Ni5(SeO3)4Br2 (P-1, No. 2)
functional: r2SCAN+U
ΔE_hull: 0.0 meV atom⁻¹
density: 4.72 g/cm3

K2GeCl4F2 (C2/m, No. 12)
functional: DFT-r2SCAN
ΔE_hull: 25 meV atom⁻¹
cohesive energy (E_coh): 3.44 eV/atom
density: 2.63 g/cm3

Cs3Pb2(CO3)3I (C2/m, No. 12)
functional: DFT-r2SCAN
ΔE_hull: 0.0 meV atom⁻¹
cohesive energy (E_coh): 4.87 eV/atom
density: 4.67 g/cm3
energy of formation including the spin-orbit interaction: -1.655 eV/atom

C14H16CuN8O10 (P-1)
functional: r2SCAN+rVV10
ΔE_hull: 224 meV atom⁻¹
cohesive energy (E_coh): 4.84 eV/atom
density: 1.92 g/cm3

CuZn(SO4)2 (P21/c, No. 14)
functional: r2SCAN+U
ΔE_hull: 0.0 meV atom⁻¹
density: 3.87 g/cm3

RbClF4 (I4/mcm, No. 140)
functional: DFT-r2SCAN
ΔE_hull: 7 meV atom⁻¹
cohesive energy (E_coh): 2.47 eV/atom
density: 2.91 g/cm3

Mg2AuInSe4 (I-42m, No. 121)
functional: r2SCAN+rVV10
ΔE_hull: 84 meV atom⁻¹
cohesive energy (E_coh): 3.49 eV/atom
density: 5.29 g/cm3
energy of formation including the spin-orbit interaction: -0.874 eV/atom

LiAg5Br6 (P3m1, No. 156)
functional: r2SCAN+rVV10
ΔE_hull: 79 meV atom⁻¹
cohesive energy (E_coh): 2.77 eV/atom
density: 5.24 g/cm3

filled skutterudite ThOs4As12
functional: DFT-r2SCAN
ΔE_hull: 0.0 meV atom⁻¹
cohesive energy (E_coh): 4.73 eV/atom
density: 10.02 g/cm3
energy of formation including the spin-orbit interaction: -0.431 eV/atom

Tl3PaI2Br6 (C2/m)
functional: r2SCAN+rVV10
ΔE_hull: 58 meV atom⁻¹
cohesive energy (E_coh): 3.28 eV/atom
density: 5.49 g/cm3
energy of formation including the spin-orbit interaction: -1.104 eV/atom

CsRhP2S7 (C2)
functional: r2SCAN+rVV10
ΔE_hull: 7 meV atom⁻¹
cohesive energy (E_coh): 3.83 eV/atom
density: 3.17 g/cm3

YInTeO6 (P-31c, No. 163)
functional: DFT-r2SCAN
ΔE_hull: 34 meV atom⁻¹
cohesive energy (E_coh): 5.02 eV/atom
density: 5.99 g/cm3
energy of formation including the spin-orbit interaction: -2.142 eV/atom

C6H5O3N (P21, No. 4)
functional: r2SCAN+rVV10
ΔE_hull: 210 meV atom⁻¹
cohesive energy (E_coh): 5.19 eV/atom
density: 1.69 g/cm3

KNa2AcBr6 (R3)
functional: r2SCAN+rVV10
ΔE_hull: 70 meV atom⁻¹
cohesive energy (E_coh): 3.60 eV/atom
density: 3.84 g/cm3
energy of formation including the spin-orbit interaction: -2.007 eV/atom

Rb4GeSiS6 (Cm)
functional: r2SCAN+rVV10
ΔE_hull: 1 meV atom⁻¹
cohesive energy (E_coh): 3.78 eV/atom
density: 2.98 g/cm3

Ta3NbV4O20 (Pm, No. 6)
functional: DFT-r2SCAN
ΔE_hull: 0.0 meV atom⁻¹
cohesive energy (E_coh): 6.58 eV/atom
density: 4.18 g/cm3
energy of formation including the spin-orbit interaction: -2.803 eV/atom